Simulation summary

1. Pb4SnSe5 [R-3m]: HSE06 hybrid DFT unit-cell volume (hexagonal axes) 866.4 Å³, number of atoms in the cell 30
2. MgNiSc2 [#123]: GGA-PBEsol volume of the conventional unit cell 73.06 Å³, number of atoms in the cell 4
3. MgIr2Sn [#225]: SevenNet-l3i5 (machine-learned potential) unit cell volume (16 atoms) 258.4 Å³
4. Co2AlGe2 [P3m1]: r2SCAN meta-GGA unit cell volume (5 atoms) 65.55 Å³
5. InGa3PAs3 [#25]: HSE06 hybrid DFT conventional cell volume (8 atoms) 188.5 Å³
6. Ba3LuV2O9 [#194]: PBE+U unit cell volume (Z = 2) 423.6 Å³
7. Ca4CdO5 [#87]: r²SCAN+rVV10 volume of the unit cell 269.0 Å³, number of atoms in the cell 20, volume per atom 13.45 Å³
8. FeVO4 [#2]: r²SCAN+U unit cell volume 183.6 Å³, number of formula units Z 2
9. SrTiO3 [#74]: PET-OMat-S (machine-learned potential) unit cell volume (Z = 4) 244.8 Å³, volume per atom 12.24 Å³
10. MnFe2Pt [#187]: WC (remark: doubtful) volume of the conventional unit cell 47.66 Å³, number of formula units Z 1
11. AgInTe2 [#33]: r2SCAN meta-GGA cell volume 545.5 Å³, number of atoms in the cell 16
12. SnS2 [#122]: DFT-LDA volume of the conventional unit cell 300.4 Å³, number of atoms in the cell 12, volume per atom 25.03 Å³
13. KLi9Ba17Sc9Si18 [Pmm2]: r²SCAN+rVV10 conventional cell volume (54 atoms) 1502 Å³
14. Li4Mn3Ti5O16 [P1]: r²SCAN+U unit-cell volume (Z = 1) 298.8 Å³, volume per atom 10.67 Å³
15. Cu2MgMn3O8 [#212]: r2SCAN meta-GGA cell volume (Z = 4) 562.2 Å³, volume per atom 10.04 Å³
16. ordered Cs0.5Li2.5Bi [#156]: SG4 cell volume V 222.4 Å³, number of atoms in the cell 8, volume per atom 27.81 Å³